Calculated properties

According to r²SCAN, Y3Cu2Si4 [C2/m] has a Fermi-level density of states of 0.40 per eV per atom.